Calculated properties

With DFT (r2SCAN), we obtain for Sc6PtSe3S2 (space group C2/m) an electrons per atom (filled shells, Pt 5d) of 9.0, a band centre from the Fermi level (filled shells, Pt 5d) of -3.95 eV, an electrons per atom (filled shells, Sc 3d) of 1.9, a band centre from the Fermi level (filled shells, Sc 3d) of -3.14 eV, an electrons per atom (filled shells, Se 4p) of 4.8 and a band centre from the Fermi level (filled shells, Se 4p) of -4.79 eV.
With DFT (r2SCAN), we obtain for In4Mg5 (space group I4/mmm) a colour CIELAB (L*) of 95, a colour CIELAB (a*) of 0.00, a colour CIELAB (b*) of -1 and a colour CIELAB (C*) of 1.
With DFT (r2SCAN), we obtain for NaCs7Si8 (space group Pa-3) an energy above hull of 0.0 meV/atom, a cohesive energy of 2.87 eV/atom and a density of 3.14 g/cm³.
With DFT (r2SCAN), we obtain for GdTeSe2O (space group P4/nmm) a lowest optical phonon at the zone centre (negative if imaginary) of 37.16 cm⁻¹.
With r2SCAN+rVV10, we obtain for CrPd2Te6 (space group C2/m) a magnetisation of 0.13 T and a spin polarisation at Fermi level of 21 %.
With DFT (r2SCAN), we obtain for Sc2P3N7 (space group P-421m) (remark: without LO-TO splitting) a highest zone-center phonon of 1177 cm⁻¹.
With DFT (r2SCAN), we obtain for YbSeO3F (space group P21/c) a field gradient Vzz (Se) of -36.1 ×10²¹ V/m², a field gradient's asymmetry (Se) of 0.20, a field gradient Vzz (F) of 4.29 ×10²¹ V/m² and a field gradient's asymmetry (F) of 0.53.
Calculations on Au2PtTi (space group P4/mmm) with DFT (PBEsol) yield a lowest optical phonon at the zone centre (negative if imaginary) of 68.71 cm⁻¹.
With DFT (r2SCAN), we obtain for Nb2Ta3Cu15S20 (space group P-42m) an electron mass (in the ab plane) of 1.2 m_e.
With r2SCAN+rVV10, we obtain for Pd2Sr2Ba (space group Cmc21) an interband ε2 (3 eV) of 7.0 and an interband ε2 (5 eV) of 2.9.
With DFT (r2SCAN), we obtain for Pb2Sb2O7 (space group Ima2) (T/K = 300) a cubic forces at classical thermal displacements percent of harmonic of 14, a four phonon percent of heat carrying phonons scattering of 15 and a tunnelling percent of conductivity of 31.
With DFT (r2SCAN), we obtain for the (110) surface of Mg2Co5B4 (space group Pbam) a surface energy of 1.99 J/m².
Calculations on CaGeWO6 (space group P-31c) (at 600 K) with DFT (r2SCAN) yield a lattice thermal conductivity within one 100 nm grain (a) of 2.6 W/(m K), a lattice thermal conductivity within one 100 nm grain (b) of 2.6 W/(m K) and a lattice thermal conductivity within one 100 nm grain (c) of 1.4 W/(m K).
Calculations on a nitrogen-on-oxygen substitution in WOF4 (space group I4) with r2SCAN+rVV10 with HSE06 band edges (remark: further charges may be stable) yield an emission width at 300 K (electron capture at charge 0) of 0.69 eV.
Calculations on Tc2Ca6N6H (space group R-3) with DFT (r2SCAN) yield a quadrupole coupling size (Tc) of 21.0 MHz, a highest NQR line (Tc) of 3.49 MHz, a field gradient Vzz (N) of -1.37 ×10²¹ V/m², a field gradient's asymmetry (N) of 0.38, a quadrupole coupling size (N) of 0.678 MHz and a highest NQR line (N) of 0.573 MHz.
With r2SCAN+rVV10, we obtain for Ga2PdBa8 (space group C2/m) a magnetisation of 0.011 T and a spin polarisation at Fermi level of -9 %.